Q: What does r2SCAN+rVV10 give for LiInBr2 (Pnma)?
A: The calculated E_g (direct) is 2.99 eV.

Task: estimate the hybrid DFT (HSE06) result for CsLiHfSe3 (P2_1/m).
Answer: calculated E_g (direct) 1.92 eV, bandgap calculated with spin–orbit coupling (SOC) 1.79 eV and calculated E_g^dir (with SOC) 1.79 eV